TiN
functional: derived from r2SCAN and from the RPA on formation and cohesion (on r2SCAN's orbitals)
disagreement between the RPA's formation energy and the functional's: 0.18 eV per atom

Ca3Zn (P-6m2)
functional: LDA
volume: 32.2 Å³/atom

InSbS (Cm, #8), at T = 300 K
functional: r2SCAN+rVV10
lattice thermal conductivity: 4.1 W/(m K)
isotopically pure lattice thermal conductivity: 4.1 W/(m K)
lattice thermal conductivity in 100 nm grains: 2.3 W/(m K)
lattice thermal diffusivity: 2.9 mm²/s
isochoric heat capacity: 1.41 MJ/(m³ K)
heat capacity weighted anharmonic linewidth percent of frequency: 1.5

(110) Tc7U4Si6 surface (Im-3m, #229), top layer 2 Tc, then 2 Si
functional: r²SCAN
work function: 4.31 eV